Simulation summary

- Sn5Ge3O8 (space group P4mm), -0.75% biaxial strain in the (001) plane: r2SCAN+rVV10 (remark: doubtful: the gap is so narrow that the bands may be inverted) electron band mass 0.25 m_0
- LaSi3N5 (space group P212121): r²SCAN electron band mass 3.70 m_0
- Zn2HgMg2S5 (space group I-4m2): r2SCAN-L electron band mass 0.24 m_0
- AlAgSSe (space group Pm): HSE06+D3(BJ) electron band mass 0.28 m_0
- LiNiPt2O6 (space group C2/m): r2SCAN+U electron band mass 3.00 m_0
- B4PN3 (space group Imm2): HSE electron band mass 0.44 m_0
- PbSr2O4 (space group Cmce): LDA electron band mass 0.50 m_0
- Ca3LaCr2Ti2O12 (space group P1): r2SCAN+U electron band mass 4.70 m_0
- C20H18N8NiS4 (space group P-1): r2SCAN+rVV10 electron band mass 5.70 m_0
- Pd3AgCl8 (space group C2/m): r2SCAN+rVV10 electron band mass 2.60 m_0
- C14H11CrNO2 (space group P-1): r2SCAN+rVV10 electron band mass 11.00 m_0
- Cd2K2Te2S (space group C2/m): r2SCAN+rVV10 electron band mass 0.26 m_0
- AgCuZnGeTe4 (space group I-4): HSE06+SOC electron band mass 0.22 m_0
- Sm3Si2O6Cl5 (space group C2/m): r²SCAN electron band mass 1.70 m_0
- YF3 (space group P-3c1): r²SCAN electron band mass 8.00 m_0
- MnSiF6·6H2O (space group P-3): r2SCAN+U+rVV10 electron band mass 0.57 m_0
- C12H10Cl2N2O6 (space group P-1): r2SCAN+rVV10 electron band mass 2.60 m_0
- MgBiCsTe3 (space group P21/m): r2SCAN+rVV10 electron band mass 0.32 m_0
- Nd3TaO7 (space group Cmcm): r²SCAN electron band mass 2.60 m_0
- Cs2NaVSe4 (space group P21/m): r2SCAN+rVV10 electron band mass 3.70 m_0
- HgCd3Se4 (space group Pmn21): r2SCAN+rVV10 electron band mass 0.08 m_0
- Ag2CdZrO4 (space group I-4): AK13 electron band mass 0.59 m_0
- P4O7Se (space group P-1): r2SCAN+rVV10 electron band mass 1.60 m_0
- Ag2SrSiO3Se (space group P1): HSE (remark: doubtful) electron band mass 0.27 m_0